formula, symmetry, method, remark, result
Y5CuGa4, P4/mmm, DFT (r2SCAN), -, σ_abs/V for a small spherical nanoparticle in water at λ = 400–700 nm 14 μm²/μm³; σ_abs/V for a small spherical nanoparticle in water at λ = 700–1350 nm 3.7 μm²/μm³
melt-quenched amorphous (SnO2)0.726(In2O3)0.127(Ga2O3)0.089(Al2O3)0.057, -, r²SCAN+rVV10, a learned potential made the glass, ρ 6.30 g cm⁻³